1. rankinite (Ca3Si2O7), p-type transport: HSE06 + spin-orbit coupling Seebeck coefficient (1e+18 cm⁻³ doping, 300 K) 646 μV K⁻¹, Seebeck coefficient (1e+19 cm⁻³ doping, 300 K) 448 μV K⁻¹, Seebeck coefficient (1e+20 cm⁻³ doping, 300 K) 254 μV K⁻¹, Seebeck coefficient (1e+21 cm⁻³ doping, 300 K) 77 μV K⁻¹
2. Pd2As2O7 in C2/m: DFT (r2SCAN) K/μ 2.00, v_l 4.40 km s⁻¹, transverse acoustic velocity 2.41 km s⁻¹, average acoustic velocity 2.69 km s⁻¹, Debye temperature T_D 331 K, theoretical minimum κ_L 0.88 W/(m K)
3. C10H16Li4N2O10 in P-1: r²SCAN+rVV10 stiffness coefficient c11 64.2 GPa, stiffness coefficient c12 22.0 GPa, stiffness coefficient c13 17.7 GPa, stiffness coefficient c22 39.0 GPa, stiffness coefficient c23 13.4 GPa, stiffness coefficient c33 34.1 GPa
4. Ca2Cu15Zn2 in R-3m: DFT (r2SCAN) CIELAB lightness L* 85, CIE 1976 a* coordinate 5, b* value 3, metric chroma C*_ab 6
5. Ni2InGa in Pmm2: DFT (r2SCAN) density 8.06 g/cm3, ΔE vs. competing phases 47 meV atom⁻¹, cohesive energy per atom 3.89 eV per atom, electronic DOS g(E_F) 0.37 per eV per atom
6. Hf2GaN in P63/mmc: MACE-MPA-0 (machine-learned potential) lowest zone-center optical phonon frequency (negative if imaginary) 48.07 cm-1
7. Rb2LuScS4 in P-3m1, at 600 K: r²SCAN+rVV10 median heat-carrier speed in the most thermally conductive direction 1.6 km s⁻¹, median relaxation time τ of the heat carriers in the direction of maximum thermal conductivity 4.8 ps
8. Pt5Sn in C2/m: PET-OMat-S (machine-learned potential) (remark: doubtful: it relaxed to a cell whose proportions differ from the given one's by over 8%) lowest zone-center optical phonon frequency (negative if imaginary) 54.41 cm-1
9. Ca4MgS5 in Immm, (001) surface: DFT (r2SCAN) surface energy σ 0.47 J/m^2
10. PuPd in Pnma: DFT (r2SCAN) Pu 6d orbital occupancy per atom 2.1, mean energy of the filled plutonium 6d states measured from the Fermi level -2.43 eV, Pu 5f orbital occupancy per atom 5.3, mean energy of the filled plutonium 5f states measured from the Fermi level -1.07 eV, Pd 4d orbital occupancy per atom 9.2, mean energy of the filled palladium 4d states measured from the Fermi level -3.53 eV
11. ordered W0.75Mo0.25Se1.5S0.5 in P3m1, at 600 K: r²SCAN+rVV10 lattice component of thermal conductivity (κ_l) 23 W/(m K), isotopically pure κ_ph 25 W/(m K), lattice thermal conductivity at a crystallite size of 100 nm 12 W/(m K), lattice thermal diffusivity (D_lat) 11 mm²/s, isochoric heat capacity per unit volume 2.02 MJ/(m³ K), heat-capacity-weighted anharmonic phonon linewidth as a percentage of frequency 0.48
12. Ni2Si in Fm-3m, (111) surface plane, 12.1 Å film: DFT (PBEsol) surface energy σ 1.59 J/m^2
13. MgPbS2 in R-3m, (11-20) surface plane, 7.8 Å film: DFT-LDA surface ionization energy 5.34 eV
14. SrMgPdSi2 in I-4m2: DFT (r2SCAN) size of the Mg NMR quadrupolar coupling C_Q 1.64 MHz, highest NQR transition frequency for Mg 0.493 MHz, principal EFG component V_zz at the Pd site -1.27 ×10²¹ V/m², Pd-site field-gradient asymmetry parameter 0.00, size of the Pd NMR quadrupolar coupling C_Q 20.2 MHz, highest NQR transition frequency for Pd 6.06 MHz
15. Ca6Cu3N5 in P4_2mc: DFT (r2SCAN) Cu 3d orbital occupancy per atom 9.5, centre of gravity of the occupied Cu 3d states with respect to the top of the valence band -2.82 eV, N 2p orbital occupancy per atom 4.8, centre of gravity of the occupied N 2p states with respect to the top of the valence band -2.10 eV
16. TiN(001) on ZnO(10−10) (wurtzite structure): r²SCAN+rVV10 (remark: this method failed a lab check: a work of adhesion's change between two substrates) work of separation W_sep 1.33 J/m^2, work of adhesion (limited to the metal's work of cohesion) 1.33 J/m^2, Young contact angle θ_Y 105 degrees